Simulation summary

| formula | space group | system | theory | remark | result |
|---|---|---|---|---|---|
| C2/m Al2O3(100)/P6_3/mmc CuAlO2(10-10) | - | - | r2SCAN+rVV10 | - | ideal work of separation (W_sep) 0.825 J/m^2; d_min (film–substrate) 1.87 Å; interface dipole Δ 0.0239 eV |
| KLiZnTe2 | #12 | (110) surface, 8.3 Å slab | HSE06 | - | surface IP 5.08 eV |
| Bi3PS3 | #11 | - | HSE06 | - | theoretical minimum direct band gap 0.84 eV; theoretical band gap with SOC 0.09 eV; theoretical E_g^dir (with SOC) 0.09 eV |
| LaNb3O9 | #12 | - | r2SCAN shifted to the HSE06 gap | - | lowest photon energy with direct absorption coefficient α_dir ≥ 1 μm⁻¹ 3.81 eV; theoretical excess of the optical onset over the energy gap 0.57 eV; lowest photon energy with direct absorption coefficient α_dir ≥ 10 μm⁻¹ 4.37 eV; direct optical absorption coefficient α at λ = 589 nm 0.00 per μm; ideal solar cell efficiency for a 0.5 μm thick absorber with direct absorption only 0.5 % |
| CeNi2Sb2 | #129 | - | r2SCAN | - | Sb 5s orbital occupancy per atom 1.6; centre of gravity of the occupied Sb 5s states with respect to the Fermi energy -10.09 eV; Sb 5p orbital occupancy per atom 3.5; centre of gravity of the occupied Sb 5p states with respect to the Fermi energy -3.82 eV |
| Ga2S3 | #44 | Ga-site Mg | r2SCAN with HSE06 band edges | - | number of singly occupied orbitals in the +1 charge state 0.00; number of singly occupied orbitals in the 0 charge state 1; number of singly occupied orbitals in the -1 charge state 0.00 |
| Al4BAs3Sb2 | R3m | at 1 GPa | PET-OMat-S (machine-learned potential) | - | minimum optical phonon frequency ω_min at the Γ point (imaginary modes negative) 35.47 cm⁻¹ |
| GeAsSe | #52 | Se-site S, in the growth regime where the defect forms most readily | r2SCAN+rVV10 with HSE06 band edges | further charges may be stable | E_form (E_F at midgap) 0.00 eV |
| Co3Nb–amorphous ZrO2 interface | - | - | r2SCAN | a learned potential made the glass | work function of the separated electrode 4.13 eV; work per unit area to separate the interface without relaxation 2.74 J/m^2 |
| CsMnPuI6 | P312 | - | HSE06 | - | theoretical minimum direct band gap 2.90 eV |
| C17H10N4O5 | #15 | - | r2SCAN+rVV10 | - | formation energy relative to the convex hull 240 meV per atom; energy of cohesion 5.45 eV per atom; D_calc 1.79 g/cm^3 |
| SrCaB5O9Cl·H2O | P1 | - | r2SCAN | signs depend on the cell's orientation | lattice-mediated part of the Pockels coefficient r42 2.57 pm/V; lattice-mediated part of the Pockels coefficient r12 -2.60 pm/V; lattice-mediated part of the Pockels coefficient r62 1.90 pm/V; lattice-mediated part of the Pockels coefficient r51 1.03 pm/V; lattice-mediated part of the Pockels coefficient r32 -1.43 pm/V; lattice-mediated part of the Pockels coefficient r13 0.87 pm/V |
| Ag2InAl2 | #127 | - | r2SCAN | - | Ag 4d partial density of states at the Fermi level per eV per Ag atom 0.050; In 5s partial density of states at the Fermi level per eV per In atom 0.11; In 5p partial density of states at the Fermi level per eV per In atom 0.32; Al 3p partial density of states at the Fermi level per eV per Al atom 0.26 |
| In2S3 | #44 | conduction electrons | HSE06 + spin-orbit coupling | - | max. power factor/τ (T = 300 K) 1.9 ×10¹⁰ W/(m K² s); max. power factor/τ (T = 600 K) 5.1 ×10¹⁰ W/(m K² s); max. power factor/τ (T = 900 K) 9.2 ×10¹⁰ W/(m K² s) |
| Sb4Si3O12 | #220 | - | r2SCAN | - | total magnetic moment per atom 0.00 Bohr magnetons per atom |
| SrSn4Se8 | #166 | - | r2SCAN+rVV10 | - | average volume of strontium atoms by Bader partitioning 20.7 Å^3; average volume of tin atoms by Bader partitioning 17.9 Å^3; average volume of selenium atoms by Bader partitioning 36.6 Å^3 |
| Cs2AuBi | #63 | (100)-plane biaxial strain: -1.5% | HSE06 | - | m_e* 0.22 m₀ |
| Ta4MoSSe9 | R3m | - | r2SCAN+rVV10 | - | formation energy -0.92 eV per atom |
| Sc3RhIn3Sn2 | #189 | - | r2SCAN | - | average interband ε₂ between 800 and 2500 nm 18 |
| ErFe4Ge2 | #136 | ISPIN = 1 | r2SCAN | - | cell volume per atom 13.5 Å3/atom |
| alpha-P3N5 | #15 | (20-1) surface, top layer half a plane of P, then P and N | r2SCAN | - | γ_surf 1.72 J/m^2 |
| NbAg | Cmme | - | LDA | doubtful: it includes the strain energy of another functional's geometry | formation energy 0.08 eV per atom |
| EuHP4O12 | #2 | - | r2SCAN | - | formation energy relative to the convex hull 0.0 meV per atom; energy of cohesion 5.29 eV per atom; D_calc 3.36 g/cm^3 |
| LaFeTeO6 | #163 | - | r2SCAN+U | - | ⟨q_Bader⟩(La) 2.32 e; ⟨q_Bader⟩(Fe) 1.94 e; ⟨q_Bader⟩(Te) 3.44 e; ⟨q_Bader⟩(O) -1.28 e |